{"formula": "Ni2TeY2", "sg": "P-6m2", "case": "-1% biaxial strain in the (0001) plane", "xc": "GGA-PBEsol", "lowest optical-branch frequency at the BZ center (negative for an imaginary mode) [cm^-1]": 89.34}
{"formula": "BeKP", "sg": "P6_3/mmc", "xc": "GGA-PBEsol", "lowest optical-branch frequency at the BZ center (negative for an imaginary mode) [cm^-1]": 92.17}
{"formula": "half-Heusler MgPtSb", "sg": "F-43m", "case": "+1% biaxial strain in the (110) plane", "xc": "GGA-PBEsol", "lowest optical-branch frequency at the BZ center (negative for an imaginary mode) [cm^-1]": 131.4}
{"formula": "BaBi2S4", "sg": "R-3m", "xc": "rVV10", "lowest optical-branch frequency at the BZ center (negative for an imaginary mode) [cm^-1]": 27.02}
{"formula": "ordered Ge2.5Si1.5C", "sg": "Imm2", "xc": "GGA-PBEsol", "lowest optical-branch frequency at the BZ center (negative for an imaginary mode) [cm^-1]": 61.59}
{"formula": "pyrochlore Lu2Ti2O7", "sg": "Fd-3m", "case": "+1% uniaxial strain along [001], other dimensions held", "xc": "GGA-PBEsol", "lowest optical-branch frequency at the BZ center (negative for an imaginary mode) [cm^-1]": -47.41, "average electronic part of the relative permittivity": 6.096, "directionally averaged long-wavelength refractive index": 2.469, "ne − no": 0.009}
{"formula": "AuSn2", "sg": "Pnnm", "case": "+4.5% biaxial strain in the (010) plane", "xc": "HSE", "lowest optical-branch frequency at the BZ center (negative for an imaginary mode) [cm^-1]": 38.35}
{"formula": "InNSr", "sg": "P4/nmm", "xc": "MACE-MPA-0 (machine-learned potential)", "lowest optical-branch frequency at the BZ center (negative for an imaginary mode) [cm^-1]": 60.66}